We ran HSE on Cs2CdHf2O6 in No. 139 and found that its volume of the conventional unit cell (Z = 2) is 396.4 Å³.
When antiperovskite Sr3SnO is calculated with MACE-MPA-0+D3(BJ) (machine-learned potential), the volume of the conventional unit cell (5 atoms) is 132.6 Å³ and the volume per atom is 26.51 Å³.
When Sr(NO3)2 in No. 205 is calculated with optB86b-vdW, the volume of the conventional unit cell (Z = 4) is 465.8 Å³.
We ran r2SCAN+U on KNaMnO2 in C2/c and found that its volume of the conventional unit cell is 353.8 Å³ and its number of atoms in the cell is 20.
When AsP5 in No. 8 is calculated with MACE-MPA-0+D3(BJ) (machine-learned potential), the volume of the conventional unit cell is 229.0 Å³, the number of atoms in the cell is 12 and the volume per atom is 19.08 Å³.
We ran PET-OMAD-S (machine-learned potential) on Ba3STe2 in P-3m1 and found that its volume of the conventional unit cell is 229.3 Å³, its number of atoms in the cell is 6 and its volume per atom is 38.22 Å³.
When Sr2Ca2Sn3GeN4 in No. 6 is calculated with HSE, the volume of the conventional unit cell is 229.6 Å³, the number of atoms in the cell is 12 and the volume per atom is 19.13 Å³.
We ran DFT-LDA on IrSnTe4 in No. 12 and found that its volume of the conventional unit cell is 322.0 Å³ and its number of atoms in the cell is 12.